Calculations on MgAgAs-type ErPdSb with r2SCAN yield a bulk/shear modulus ratio of 2.01, a longitudinal sound velocity of 4.19 km/s, a shear wave velocity of 2.29 km/s, an average elastic wave velocity vm of 2.56 km/s, a θD of 267 K and a minimum lattice thermal conductivity of 0.60 W m-1 K-1.
Calculations on K2Pb2O3 (I213) with r2SCAN yield a bulk/shear modulus ratio of 1.59, a longitudinal sound velocity of 2.75 km/s, a shear wave velocity of 1.61 km/s, an average elastic wave velocity vm of 1.78 km/s, a θD of 191 K and a minimum lattice thermal conductivity of 0.43 W m-1 K-1.
Calculations on Ti2PdP2 (P63/mmc) with r2SCAN (remark: metallic, and in good metals electrons carry most of the heat) yield a bulk/shear modulus ratio of 4.67, a longitudinal sound velocity of 5.88 km/s, a shear wave velocity of 2.40 km/s, an average elastic wave velocity vm of 2.72 km/s, a θD of 325 K and a minimum lattice thermal conductivity of 0.96 W m-1 K-1.
Calculations on Ag2CuAsS4 (I-4) with r2SCAN yield a bulk/shear modulus ratio of 4.08, a longitudinal sound velocity of 4.23 km/s, a shear wave velocity of 1.82 km/s, an average elastic wave velocity vm of 2.06 km/s, a θD of 222 K and a minimum lattice thermal conductivity of 0.58 W m-1 K-1.
Calculations on La6GeSb5 (C2/m) with r2SCAN+rVV10 (remark: metallic, and in good metals electrons carry most of the heat) yield a bulk/shear modulus ratio of 2.12, a longitudinal sound velocity of 3.89 km/s, a shear wave velocity of 2.09 km/s, an average elastic wave velocity vm of 2.34 km/s, a θD of 215 K and a minimum lattice thermal conductivity of 0.43 W m-1 K-1.
With r2SCAN, we obtain for ScRuAs (P-62m) (remark: metallic, and in good metals electrons carry most of the heat) a bulk/shear modulus ratio of 1.88, a longitudinal sound velocity of 6.16 km/s, a shear wave velocity of 3.44 km/s, an average elastic wave velocity vm of 3.83 km/s, a θD of 451 K and a minimum lattice thermal conductivity of 1.1 W m-1 K-1.
Calculations on Nb3VMo8 (Immm) with r2SCAN (remark: metallic, and in good metals electrons carry most of the heat) yield a bulk/shear modulus ratio of 2.35, a longitudinal sound velocity of 6.30 km/s, a shear wave velocity of 3.28 km/s, an average elastic wave velocity vm of 3.67 km/s, a θD of 434 K and a minimum lattice thermal conductivity of 1.1 W m-1 K-1.
With r2SCAN, we obtain for Hf2O(AsO4)2 (C2/m) a bulk/shear modulus ratio of 1.80, a longitudinal sound velocity of 4.90 km/s, a shear wave velocity of 2.76 km/s, an average elastic wave velocity vm of 3.07 km/s, a θD of 380 K and a minimum lattice thermal conductivity of 1.0 W m-1 K-1.